Calculated properties

crystal  symmetry  system  method  cleavage energy [meV/Å^2]  mean of the two principal surface stresses (tension positive) [N/m]
2H-NbSe2 (0001)  #194  top layer Se, then Nb  r2SCAN+rVV10  23.5  0.1
SnO (tin oxide)  #31  (010) facet, top layer Sn, then O  r2SCAN+rVV10  24.2  -0.1